Simulation summary

PET-MAD-S 1.6 (machine-learned potential) predicts that PbSn5Se6 in C2/m has a cell volume V (24 atoms) of 667.1 Å³.
MACE-MPA-0 (machine-learned potential) predicts that aurostibite (AuSb2) has a cell volume V of 311.9 Å³ and a number of formula units Z of 4.
DFT (r2SCAN) gives AgCu2 in I4/mmm, No. 139 a cell volume V (Z = 2) of 80.59 Å³.
r²SCAN+D3(BJ) gives InSe3 in Cmcm, No. 63 a cell volume V (16 atoms) of 377.1 Å³.
OFR2 predicts that TiPdGe in Pnma, No. 62 has a cell volume V (Z = 4) of 183.1 Å³.
PET-OMat-S (machine-learned potential) gives TiF2 in Fm-3m a cell volume V (Z = 4) of 140.0 Å³.
SOGGA predicts that TiTaNbRu3 in P3m1 has a cell volume V (6 atoms) of 89.62 Å³ and a volume per atom of 14.94 Å³.
r²SCAN+rVV10 gives Aurivillius-phase BaBi2Ta2O9 in I4/mmm, No. 139 a cell volume V of 378.8 Å³ and a number of atoms in the cell of 28.
DFT (r2SCAN) gives Pt2CuSn in P4/mmm, No. 123 a cell volume V (4 atoms) of 62.20 Å³ and a volume per atom of 15.55 Å³.
PET-MAD-S 1.6 (machine-learned potential) predicts that Al6P2As3Sb in Cm, No. 8 has a cell volume V of 555.3 Å³ and a number of atoms in the cell of 24.
rSCAN predicts that CsScTe2 in P63/mmc, No. 194 has a cell volume V of 289.0 Å³, a number of atoms in the cell of 8 and a volume per atom of 36.12 Å³.
DFT (LDA) gives Ga4PAs2Bi in Amm2, No. 38 a cell volume V of 376.5 Å³ and a number of atoms in the cell of 16.
DFT-PBEsol predicts that V2MoPd in P4/nmm, No. 129 has a cell volume V (Z = 2) of 111.7 Å³.
GAM predicts that InAl3P3Sb in Pm has a cell volume V of 193.4 Å³, a number of atoms in the cell of 8 and a volume per atom of 24.17 Å³.
DFT-PBEsol predicts that Ag2HgI4 in I-42m, No. 121 has a cell volume V (14 atoms) of 505.1 Å³.
DFT (r2SCAN) predicts that RbKCr2Se2 in P4mm, No. 99 has a cell volume V of 156.2 Å³ and a number of atoms in the cell of 6.
r²SCAN+rVV10 predicts that Pb3Bi2Te2Se4 in R-3m, No. 166 has a cell volume V (hexagonal axes, Z = 3) of 1017 Å³ and a volume per atom of 30.81 Å³.
optB88-vdW gives Nb2Pt2Ag5Pd3 in Cm, No. 8 a cell volume V (24 atoms) of 398.2 Å³.
DFT (r2SCAN) predicts that Rb2HgZnF6 in Fm-3m, No. 225 has a cell volume V (40 atoms) of 641.2 Å³.
DFT-PBE gives NaKCl2 in R-3m, No. 166 a cell volume V (hexagonal axes) of 329.5 Å³ and a number of formula units Z of 3.
SevenNet-l3i5 (machine-learned potential) predicts that YMoN3 in Cmcm, No. 63 has a cell volume V of 274.9 Å³ and a number of atoms in the cell of 20.
HSE12 predicts that Mg2SeTe in R3m, No. 160 has a cell volume V (hexagonal axes) of 355.4 Å³, a number of formula units Z of 3 and a volume per atom of 29.62 Å³.
DFT (r2SCAN) predicts that ordered Ge0.3Si0.7 in R3m, No. 160 has a cell volume V (hexagonal axes, 30 atoms) of 625.6 Å³.
PET-MAD-S 1.6 (machine-learned potential) predicts that Y2LuGaN in P4/mmm, No. 123 has a cell volume V (Z = 1) of 104.1 Å³ and a volume per atom of 20.82 Å³.
DFT-PBEsol predicts that Nb2Si in I4/mcm, No. 140 has a cell volume V (12 atoms) of 191.6 Å³.
DFT (r2SCAN) predicts that Ga5AlP6 in C222, No. 21 has a cell volume V of 487.4 Å³ and a number of formula units Z of 2.
DFT (r2SCAN) predicts that GdCo2B2 in I4/mmm, No. 139 has a cell volume V of 120.0 Å³ and a number of formula units Z of 2.
PET-OMAD-S (machine-learned potential) gives Y3HfN4 in Cmmm, No. 65 a cell volume V (Z = 2) of 213.9 Å³ and a volume per atom of 13.37 Å³.
PET-MAD-S 1.6 (machine-learned potential) gives Hg4MgS4Te in Imm2, No. 44 a cell volume V of 541.3 Å³ and a number of formula units Z of 2.
r²SCAN+rVV10 predicts that Nb3Ge in Pm-3m has a cell volume V of 67.79 Å³ and a number of formula units Z of 1.
DFT (r2SCAN) predicts that BeZnTe2 in Pmn21, No. 31 has a cell volume V of 203.8 Å³ and a number of formula units Z of 2.
LAK gives VPO5 in C2/c, No. 15 a cell volume V (28 atoms) of 313.8 Å³.